formula; space group; system; observed; functional; remark; net spin moment [μ_B/atom]
cubic NiIn2O4; Fd-3m, no. 227; FM ordering; -; PBEsol; -; 0.3
monoclinic Pd2SeS; P2/m, no. 10; -; -; r²SCAN+rVV10; -; 0.0
tetragonal Sc3RhCo2; I4/mmm, no. 139; -; -; r2SCAN; -; 0.1
tetragonal MnSn2 (manganese distannide); I4/mcm, no. 140; -; -; r2SCAN; -; 1.2
tetragonal CrCo4; I4/m, no. 87; -; -; LDA (VWN); doubtful; 0.8
rhombohedral HfZr3Fe8; R3m, no. 160; -; -; r2SCAN; -; 1.2
K2Nb3SbO11; P1; -; -; r2SCAN; -; 0.0
Mn2Zr2CSn2; I4/mmm; on the lattice of Mn2Zr2CGe2; -; r2SCAN; -; 0.9
orthorhombic Co3B (tricobalt boride); Pnma, no. 62; -; saturation moment per atom = 0.84 μB (Fe3C type, bulk magnetic measurements); r2SCAN; -; 1.1
monoclinic CuCoP2O7; C2, no. 5; -; -; LDA; -; 0.4
KTi2Br6; C2/m; -; -; r²SCAN+U+rVV10; -; 0.3
tetragonal Ca2MgSi2O7 (dicalcium magnesium disilicate); P-42_1m, no. 113; -; -; r2SCAN; -; 0.0
rhombohedral Na3Bi3US8; R-3m, no. 166; -; -; r²SCAN+rVV10; -; 0.0
CaInPuBr6; P-31c; -; -; r²SCAN+rVV10; -; 0.6
ZrTi2Ni; Cmcm; -; -; r2SCAN; -; 0.0
Sc2TiSnO6; P-1; -; -; r²SCAN+rVV10; -; 0.0
triclinic PdIBr4; P-1, no. 2; -; -; r²SCAN+rVV10; -; 0.0
monoclinic Ce2Cu2Cd; C2/m, no. 12; -; -; r2SCAN; -; 0.0
orthorhombic K2SnBi; Pbcm, no. 57; -; -; r2SCAN; -; 0.0
monoclinic ThSb3N; P2_1/m, no. 11; -; -; r²SCAN+rVV10; -; 0.0
monoclinic Sc9Ta3Mo8Ge4Si12; Pm, no. 6; -; -; r2SCAN; -; 0.0
corundum-type vanadium sesquioxide; -; ε_biax = -3.6% in the (10-10) plane, all other strains zero; -; r2SCAN; -; 0.8
monoclinic Am5Tc2O12; C2/m, no. 12; -; -; r2SCAN; -; 1.5
rhombohedral Mg2O; R-3m, no. 166; -; -; r2SCAN; -; 0.0